First-principles data

Compound, Symmetry, Theory, Remark, Total magnetic moment [μB per formula unit]
Th3Sc3Zr4Pt7Au3Pb7Sn3, R3m, r2SCAN+rVV10, -, 0.00
Ba2EuSb2, #164, ωB97X, another spin order may be lower, 7.0
Al3O6Sb, #36, r2SCAN+rVV10, -, 0.00
Cr2WRh9, P-3m1, DFT-PBEsol, another spin order may be lower, 2.87
Au2Zr, #139, DFT-r2SCAN, the magnetic order is undecided, 0.30
BiCd2SbZn, #160, r2SCAN+D4, -, 0.00
KAgHfTe2S, Pnma, DFT-r2SCAN, -, 0.00
AlCs2F6Li, #225, DFT-HSE06, -, 0.00